Computed values

compound	space group	theory	remark	result
C6N6S3	P21/m, monoclinic	r2SCAN+D3(BJ)	-	unit-cell volume (Z = 2) 490.9 Å³
C7H8N4S	P21, monoclinic	rVV10	doubtful: the cell isn't fully relaxed	unit-cell volume 398.9 Å³; number of atoms in the cell 40
RbAgF2	R-3m	PBEsol	-	unit-cell volume (hexagonal axes, Z = 3) 298.6 Å³
Cl4KO2RbRu	I-4m2, tetragonal	MACE-MPA-0 (machine-learned potential)	-	unit-cell volume 522.4 Å³; number of formula units Z 2; volume per atom 29.02 Å³
BiNaSe2	Fd-3m, cubic	r2SCAN+rVV10	-	unit-cell volume (64 atoms) 1681 Å³
NZr2	Pnnm, orthorhombic	PET-MAD-S 1.6 (machine-learned potential)	-	unit-cell volume (6 atoms) 96.92 Å³; volume per atom 16.15 Å³
half-Heusler MgNiSb	F-43m, cubic	LAK	-	unit-cell volume 227.6 Å³; number of formula units Z 4; volume per atom 18.97 Å³
AsCoSn	P21/c, monoclinic	r2SCAN	-	unit-cell volume (12 atoms) 214.4 Å³; volume per atom 17.87 Å³
IMn2P	P3m1, trigonal	PET-OMat-S (machine-learned potential)	not the ground state; doubtful: it relaxed to a cell whose proportions differ from the given one's by over 8%	unit-cell volume (Z = 1) 105.5 Å³
KBaNbMoO6	Fddd	r2SCAN	-	unit-cell volume 2088 Å³; number of atoms in the cell 160
HgMgS3Zn	P3m1, trigonal	PET-OMAD-S+D3(BJ) (machine-learned potential)	-	unit-cell volume (6 atoms) 129.6 Å³
Tl2HfO2F2	P-3m1	HSE06	-	unit-cell volume (Z = 1) 124.4 Å³
Be2Mo2Ta	P4/mbm, tetragonal	r2SCAN	-	unit-cell volume 129.0 Å³; number of formula units Z 2
Al6Fe5Rh	Cmmm, orthorhombic	r2SCAN	-	unit-cell volume 304.3 Å³; number of formula units Z 2
CaCuFSe	P4/nmm, tetragonal	r2SCAN	-	unit-cell volume (8 atoms) 130.6 Å³
AlPdY4Zn2	R-3m, rhombohedral	r2SCAN	-	unit-cell volume (hexagonal axes) 540.3 Å³; number of atoms in the cell 24
CeCuNTe	P4/nmm, tetragonal	r2SCAN	-	unit-cell volume (8 atoms) 154.7 Å³; volume per atom 19.34 Å³
As8Ge3Hg2Mg2Pb	C2, monoclinic	r2SCAN	-	unit-cell volume (32 atoms) 836.2 Å³
C3H9ClSi	P21/m, monoclinic	HSE06+D3	-	unit-cell volume (Z = 2) 313.1 Å³
BiCuSb2	P-3, trigonal	r2SCAN+rVV10	-	unit-cell volume 1086 Å³; number of atoms in the cell 40; volume per atom 27.16 Å³
LuMoO4	C2/c, monoclinic	r2SCANh	-	unit-cell volume 280.1 Å³; number of atoms in the cell 24
KO2PdRb	C2/m, monoclinic	HSE06	-	unit-cell volume (20 atoms) 343.9 Å³
ordered Na0.75Li0.25FeO3	R3, rhombohedral	r2SCAN	-	unit-cell volume (hexagonal axes, 60 atoms) 631.8 Å³; volume per atom 10.53 Å³
BrN3Y4	P3m1, trigonal	r2SCAN+rVV10	-	unit-cell volume (8 atoms) 135.2 Å³; volume per atom 16.90 Å³
Ga3IrNi2	P-3m1, trigonal	r2SCAN	-	unit-cell volume (6 atoms) 76.20 Å³
GeN8Si5	I-4, tetragonal	GFN1-xTB (tight binding)	-	unit-cell volume 298.2 Å³; number of formula units Z 2
Al2O4Zn	Cmcm, orthorhombic	SevenNet-0 (machine-learned potential)	-	unit-cell volume (Z = 4) 251.9 Å³; volume per atom 8.996 Å³
Al8FeO28Si7	P1, triclinic	PBE0	-	unit-cell volume (Z = 1) 471.7 Å³; volume per atom 10.72 Å³
Au7CuPd	P-31m, trigonal	PET-OMAD-S (machine-learned potential)	-	unit-cell volume (Z = 2) 290.1 Å³
AlHgS2	C2, monoclinic	r2SCAN+rVV10	-	unit-cell volume (Z = 4) 376.8 Å³; volume per atom 23.55 Å³
beta-N4Si3	P63/m, hexagonal	GFN1-xTB (tight binding)	-	unit-cell volume (14 atoms) 158.6 Å³
LiO3V	Cm, monoclinic	PET-MAD-S 1.6 (machine-learned potential)	-	unit-cell volume (Z = 2) 151.5 Å³